## AgBGeO4 in I-4
MACE-MPA-0 (machine-learned potential) results
cell volume V: 174.5 Å³
number of formula units Z: 2

## Ge2Al2O5 in P-3m1
LDA results
cell volume V (9 atoms): 95.66 Å³
volume per atom: 10.63 Å³

## MgPbSe2 in P4/mmm
GGA-PBEsol results
cell volume V: 100.0 Å³
number of formula units Z: 1
volume per atom: 25.01 Å³

## S3SeSnV in P3m1
PBE+D3(BJ) results
cell volume V (6 atoms): 123.3 Å³

## MoWO5 in Amm2
r²SCAN results
cell volume V (Z = 2): 183.3 Å³

## AgC2LuO6 in C2/c
r²SCAN results
cell volume V (Z = 4): 474.8 Å³

## GeRu2 in Pnma
r²SCAN results
cell volume V: 165.0 Å³
number of formula units Z: 4

## Ba3Ag2S4 in C2/m
r²SCAN results
cell volume V: 481.3 Å³
number of formula units Z: 2